{"formula": "beta-K3AlF6", "xc": "DFT-r2SCAN", "energy above hull [meV/atom]": 0.0, "cohesive energy [eV/atom]": 4.58, "density [g/cm³]": 2.84}
{"formula": "orthorhombic LiCuFeO4", "sg": "Imma, no. 74", "xc": "r2SCAN+U", "energy above hull [meV/atom]": 68, "density [g/cm³]": 4.37}
{"formula": "BaSr7Mn3Ti5O24", "sg": "Cm", "xc": "r2SCAN+U", "energy above hull [meV/atom]": 21, "density [g/cm³]": 5.46}
{"formula": "trigonal CaMg(SO4)2", "sg": "P-3m1, no. 164", "xc": "DFT-r2SCAN", "energy above hull [meV/atom]": 35, "cohesive energy [eV/atom]": 4.92, "density [g/cm³]": 2.87}
{"formula": "monoclinic CsAgMoBr6", "sg": "C2, no. 5", "xc": "r2SCAN+U+rVV10", "energy above hull [meV/atom]": 91, "density [g/cm³]": 4.09}
{"formula": "hexagonal PbO", "sg": "P63mc, no. 186", "xc": "r2SCAN+rVV10", "energy above hull [meV/atom]": 87, "cohesive energy [eV/atom]": 4.16, "density [g/cm³]": 8.86, "formation energy with spin-orbit coupling [eV/atom]": -1.066, "experiment": "PbO (litharge, P4/nmm): formation enthalpy -219 kJ/mol (298 K); PbO (phase not stated): cohesive energy 661.5 kJ/mol (298 K), density 9.13 g/cm³"}
{"formula": "orthorhombic SrLaAgSe2S", "sg": "Cmcm, no. 63", "xc": "r2SCAN+rVV10", "energy above hull [meV/atom]": 26, "cohesive energy [eV/atom]": 4.81, "density [g/cm³]": 5.58}
{"formula": "Cs3Pm2SmTe6", "sg": "C2/m", "xc": "r2SCAN+rVV10", "remark": "4f levels left out", "energy above hull [meV/atom]": 0.0, "density [g/cm³]": 5.49, "formation energy with spin-orbit coupling [eV/atom]": -1.670}
{"formula": "orthorhombic SrSn2Se3", "sg": "Immm, no. 71", "xc": "r2SCAN+rVV10", "energy above hull [meV/atom]": 56, "cohesive energy [eV/atom]": 3.89, "density [g/cm³]": 5.50, "formation energy with spin-orbit coupling [eV/atom]": -1.050}
{"formula": "monoclinic AuAsO4", "sg": "Cc, no. 9", "xc": "r2SCAN+rVV10", "energy above hull [meV/atom]": 102, "cohesive energy [eV/atom]": 3.77, "density [g/cm³]": 6.31, "formation energy with spin-orbit coupling [eV/atom]": -0.740}
{"formula": "monoclinic Cs4Cu3F10", "sg": "C2/m, no. 12", "xc": "r2SCAN+U", "energy above hull [meV/atom]": 1, "density [g/cm³]": 4.89}
{"formula": "trigonal MgSiF6", "sg": "P-31c, no. 163", "xc": "DFT-r2SCAN", "energy above hull [meV/atom]": 21, "cohesive energy [eV/atom]": 5.05, "density [g/cm³]": 3.25}